- Ca-Pd-In compound Ca₂PdIn₃ (space group P6₃/mmc): r²SCAN states at the Fermi level per eV per atom of its element (Ca 3d) 0.28, states at the Fermi level per eV per atom of its element (Pd 4d) 0.18, states at the Fermi level per eV per atom of its element (In 5s) 0.059, states at the Fermi level per eV per atom of its element (In 5p) 0.33
- BiIrO4 (space group P21/c): r²SCAN states at the Fermi level per eV per atom of its element (Bi 6s) 0.090, states at the Fermi level per eV per atom of its element (Bi 6p) 0.064, states at the Fermi level per eV per atom of its element (Ir 5d) 1.21, states at the Fermi level per eV per atom of its element (O 2p) 0.30